{"formula": "MgAl3SiAs5", "sg": "C2221, #20", "case": "temperature: 300", "xc": "r2SCAN", "r2SCAN-BTE phonon thermal conductivity at 300 K, maximised over all directions [W/m-K]": 35.81, "r2SCAN-BTE orientationally averaged lattice thermal conductivity at 300 K in the isotopically pure limit [W/m-K]": 32.54, "4ph scattering rate Γ_4ph normalised by the total rate for heat-carrying modes at 300 K (BTE with r2SCAN force constants) [%]": 11.1, "cutoff MFP giving half of the total lattice thermal conductivity at 300 K by the BTE with the r2SCAN meta-GGA [nm]": 323.4, "phononic thermal conductivity κ_ph parallel to the crystallographic a axis at 300 K from the BTE at the r2SCAN level [W/m-K]": 25.62, "BTE-calculated b-direction phonon thermal conductivity κ_ph at 300 K in r2SCAN [W/m-K]": 35.64}
{"formula": "polar orthorhombic HfO2", "sg": "Pca21, #29", "xc": "r2SCAN", "r2SCAN-BTE phonon thermal conductivity at 300 K, maximised over all directions [W/m-K]": 12.37}
{"formula": "Ca5Sn2As6", "sg": "Pbam", "xc": "r²SCAN+rVV10", "r2SCAN-BTE phonon thermal conductivity at 300 K, maximised over all directions [W/m-K]": 2.08, "increase in lattice thermal conductivity on isotopic purification at 300 K (dispersion-corrected r2SCAN) [%]": 0.84}
{"formula": "chalcopyrite CdSnP2", "sg": "I-42d, #122", "xc": "r2SCAN", "r2SCAN-BTE phonon thermal conductivity at 300 K, maximised over all directions [W/m-K]": 17.61}
{"formula": "Ga4GeSb2Te", "sg": "I-42m, #121", "xc": "r2SCAN", "r2SCAN-BTE phonon thermal conductivity at 300 K, maximised over all directions [W/m-K]": 13.31}
{"formula": "BaAu2GeSe4", "sg": "I222, #23", "xc": "r²SCAN+rVV10", "r2SCAN-BTE phonon thermal conductivity at 300 K, maximised over all directions [W/m-K]": 1.45}
{"formula": "ZnSi2PN5", "sg": "P21, #4", "xc": "r2SCAN", "r2SCAN-BTE phonon thermal conductivity at 300 K, maximised over all directions [W/m-K]": 20.65}
{"formula": "SrLaO2Br", "sg": "Cmcm, #63", "xc": "r2SCAN", "r2SCAN-BTE phonon thermal conductivity at 300 K, maximised over all directions [W/m-K]": 2.73}